CaSnSe2 (P4/mmm) was studied in r2SCAN+rVV10, where its net moment equals 0.00 μB/formula unit.
Within r²SCAN, GdGe26Si26Bi (R3m) is found to have a net moment of 0.00 μB/formula unit.
RbLaTa2O7 (P4/mmm) was studied in HSE06, where its net moment equals 0.00 μB/formula unit.
Within r²SCAN, Mo4Ir3Ni3 (P3m1) (remark: another spin order may be lower) is found to have a net moment of 2.31 μB/formula unit.
Within r²SCAN, Bi6NpO12 (R-3) is found to have a net moment of 1.00 μB/formula unit.
Within r²SCAN, MgRh3SiB (P-62m) is found to have a net moment of 0.00 μB/formula unit.
caesium hafnium chloride (Cs2HfCl6) (P63mc) was studied in r²SCAN, where its net moment equals 0.00 μB/formula unit.
NaAlTe2 (R-3m) was studied in r2SCAN+rVV10, where its net moment equals 0.00 μB/formula unit.
lithium orthothiostannate (Li4SnS4) (I41/a) was studied in r²SCAN, where its net moment equals 0.00 μB/formula unit.
Within r2SCAN+U, SrFe4O7 (P-31m) is found to have a net moment of 0.00 μB/formula unit.
Cd3ZnCr8S16 (P63mc) was studied in r²SCAN, where its net moment equals 24.00 μB/formula unit.
Within r2SCAN+rVV10, Rb2CuAl4Si2 (I4/mmm) is found to have a net moment of 0.00 μB/formula unit.